First-principles data

[r2SCAN + spin-orbit coupling] KGaSe2O6 in Pnma: spin-splitting energy ΔE (VB) = 0.00 meV, linear-in-k valence-band spin-splitting parameter = 0.00 eV Å, magnitude of the conduction-band spin splitting = 0.00 meV, spin-splitting coefficient α_CB = 0.00 eV Å
[DFT-r2SCAN] HfBa2OS3 in Immm: reciprocal of the direction-averaged inverse hole effective mass = 0.663 m0
[DFT-r2SCAN] WTi4C4 in I4/m: softest optical mode frequency at q = 0 (negative if unstable) = 159.1 cm^-1
[DFT-r2SCAN] CrMg3N3 in P63/mmc: electron band mass = 1.80 m0
[r2SCAN+DMFT at 600 K with a fixed double counting, paramagnetic] FeMnSi2 in P21: gap in the paramagnetic DMFT spectral function = 0.0 eV, largest unscreened (instantaneous) local moment along one axis within DMFT = 1.85 μB, largest persistent on-site moment along one axis in the paramagnetic DMFT solution = 0.47 μB
[r2SCAN+rVV10] CuKTe in P63/mmc, at 300 K: phonon thermal conductivity (κ_ph) = 3.1 W/m-K, lattice thermal conductivity without isotope scattering = 3.1 W/m-K, lattice thermal conductivity of a polycrystal with 100 nm grains = 2.1 W/m-K, phonon thermal diffusivity D_ph = 2.1 mm²/s, constant-volume heat capacity = 1.44 MJ/(m³ K), heat-capacity-weighted anharmonic phonon linewidth as a percentage of frequency = 2.0
[revTPSS] SnSc2Te in R3m: V/N = 25.5 Å3/atom
[DFT-r2SCAN] Al2Sr3N4 in Pnna: density-of-states mass of conduction electrons = 0.38 m0, effective density of states in the conduction band at 300 K = 5.8e+18 cm⁻³, energy distance from the lowest conduction band to the next = 0.64 eV, effective mass (holes) = 3.9 m0, hole density-of-states effective mass = 7.2 m0, valence band effective density of states N_v at 300 K = 4.8e+20 cm⁻³
[M05-2X] CaLi2Na2P2 in R-3m, on the lattice of Na2Li2SrP2: calculated minimum direct band gap = 3.530 eV
[r2SCAN+rVV10] PuCuNaTeSe2 in P21/m: V/N = 25.8 Å3/atom
[DFT-PBEsol] Mn4C3O in Cmmm: calculated band gap = 0.00 eV
[r2SCAN+rVV10] Mg3O2(TeO3) in Cmc21: magnetic moment = 0.00 Bohr magnetons per atom
[DFT-r2SCAN] VCrCuS4 in Imma: bulk modulus B = 99 GPa
[r2SCAN+rVV10] AgCaSb in Pnma: bulk modulus B = 59 GPa
[r2SCAN+rVV10] RbCaZnCl5 in C2/c: energy above hull (E_hull) = 17 meV atom⁻¹, cohesive energy of the solid = 3.59 eV atom⁻¹, crystal density = 2.63 g/cm³
[DFT-r2SCAN] SnIn2MgN4 in I-42m: V/N = 14.8 Å3/atom
[DFT-r2SCAN] Cu2HgCl4 in P-42m: electron band mass = 0.37 m0
[DFT-r2SCAN] Fe2Sr3O5 in Immm: magnetic moment = 0.74 Bohr magnetons per atom
[DFT-r2SCAN] AlLaRaO4 in P212121: V/N = 15.4 Å3/atom
[rVV10] Sb6S2Se2Te5 in C2/m, sheet, 1 layer: cleavage energy = 0.39 J m-2
[DFT-r2SCAN] Al4ThC4 in I4/m: magnetic moment = 0.00 Bohr magnetons per atom
[DFT-r2SCAN] Rh6LaSi4 in P-6m2: stiffness matrix element C11 = 334 GPa, stiffness matrix element C12 = 128 GPa, stiffness matrix element C13 = 166 GPa, stiffness matrix element C33 = 306 GPa, stiffness matrix element C44 = 106 GPa
[DFT-HSE06] CdPb3Se3Te in R3m: softest optical mode frequency at q = 0 (negative if unstable) = 26.79 cm^-1
[r2SCAN+rVV10] BiSr in C2/m: ρλ along the worst axis = 161 ×10⁻¹⁶ Ω m²